Computed values

1. C15H19NO4S (P2_1): r2SCAN+rVV10 field gradient Vzz (N) -10.7 ×10²¹ V/m², field gradient's asymmetry (N) 0.08, quadrupole coupling size (N) 5.31 MHz, highest NQR line (N) 4.08 MHz, field gradient Vzz (S) -27.5 ×10²¹ V/m², field gradient's asymmetry (S) 0.56
2. Li2Pb(OH)6 (P2_1/c): r2SCAN meta-GGA field gradient Vzz (Li) 0.112 ×10²¹ V/m², field gradient's asymmetry (Li) 0.63, quadrupole coupling size (Li) 0.108 MHz, highest NQR line (Li) 0.058 MHz, field gradient Vzz (Pb) 9.37 ×10²¹ V/m², field gradient's asymmetry (Pb) 0.40
3. V3W3Ge2 (R32): r2SCAN meta-GGA field gradient Vzz (Ge) 0.52 ×10²¹ V/m², field gradient's asymmetry (Ge) 0.00, quadrupole coupling size (Ge) 2.47 MHz, highest NQR line (Ge) 0.411 MHz
4. K2NaHoCl6 (P2_1/c): r2SCAN+rVV10 field gradient Vzz (K) -0.73 ×10²¹ V/m², field gradient's asymmetry (K) 0.28, quadrupole coupling size (K) 1.07 MHz, highest NQR line (K) 0.541 MHz, field gradient Vzz (Na) -0.159 ×10²¹ V/m², field gradient's asymmetry (Na) 0.97